r2SCAN+rVV10 predicts that BiCaCl6Rb (space group #163) has a 4p orbital population per Rb atom (occupied states) of 6.0, a DOS-weighted average of E − E_VBM over occupied Rb 4p states of -8.51 eV, a 6s orbital population per Bi atom (occupied states) of 2.0, a DOS-weighted average of E − E_VBM over occupied Bi 6s states of -8.56 eV, a 6p orbital population per Bi atom (occupied states) of 1.8 and a 3p orbital population per Cl atom (occupied states) of 5.6.